DFT results

Compound, Symmetry, System, Theory, Remark, Result
BiCoSbO6, #102, at 300 kelvin, r²SCAN+U, -, frequency ω at which the normalized cumulative κL reaches 50% 66 cm⁻¹; frequency ω at which the normalized cumulative κL reaches 90% 151 cm⁻¹
AuCl, #141, -, r²SCAN+rVV10, without LO-TO splitting, highest phonon wavenumber at q = 0 (without LO–TO splitting) 327 cm⁻¹
Co(H3PO4)2(H2PO4)2, P-1, -, hybrid DFT (HSE06), -, computed band gap 5.03 eV
LaYZn2As2O2, P4mm, -, DFT (r2SCAN), -, atomic volume 18.1 Å3/atom
SeS2, #5, -, DD-RSH-CAM, -, computed band gap 2.60 eV
RbTl2VBr8, P2/m, -, r²SCAN+rVV10, -, net magnetization 0.00 μ_B/atom
CdInVF6, C2, -, r²SCAN+U, -, Nv at room temperature 2.7e+20 cm^-3; spacing between the uppermost valence band and the next one of like spin 0.10 eV; absolute energy difference between the majority- and minority-spin VBMs 0.61 eV
Y2Ge5 (001), #59, slab: large, RPBE, -, RPBE adsorption energy of O -1.54 eV
zinc-blende GaAs, F-43m, Si on Ga's site next to a vacancy of As, hybrid DFT (HSE06), Si_Ga–v_As(-1) can rearrange into a lower defect; Si_Ga–v_As can rearrange into a lower defect; v_As can rearrange into a lower defect, "E_bind (Fermi energy at the conduction band edge, > 0 is attractive) 0.62 eV"
MgAl2Te2Se2, #1, -, r²SCAN and r²SCAN+rVV10, -, total (electronic + ionic) dielectric constant 8.1
YbGa6, #125, -, DFT (r2SCAN), -, interband ε2 at 0.5 eV 59; interband ε2 at 0.75 eV 36; interband ε2 at 1 eV 24; interband ε2 at 1.25 eV 32; interband ε2 at 1.5 eV 37; interband ε2 at 2 eV 35
EuPd5, #191, -0.5% biaxial strain parallel to (0001), PET-OMat-S (machine-learned potential), -, atomic volume 18.6 Å3/atom